Computed values

compound; space group; case; theory; electrons' deformation potential [eV]
cubic Cs2CuSbCl6; -; temperature: 300, bands: hse06, carriers: electrons, doping: 19; strained cells' levels (r2SCAN, without spin-orbit coupling); 2.7
Rb2 S2 Se1; Cmc2_1; -; strained cells' levels (r2SCAN, without spin-orbit coupling); 1.3
Ba1 C1 F2 O3 Zn1; P6_3/m; -; strained cells' levels (r2SCAN, without spin-orbit coupling); 4.2
Ni3 O14 Pd1 Tl4; R-3m; temperature: 900, bands: hse06, carriers: electrons, doping: 19; strained cells' levels (r2SCAN, without spin-orbit coupling); 3.2
Sb2Te3; P-3m1; temperature: 600, bands: hse06, carriers: electrons, doping: 19; strained cells' levels (r2SCAN, without spin-orbit coupling); 3.1
Cd1 Ce2 N2 Se2; P4_2/nmc; -; strained cells' levels (r2SCAN, without spin-orbit coupling); 2.3
Ga2 In1 Sb3; Cc; -; strained cells' levels (r2SCAN, without spin-orbit coupling); 8.3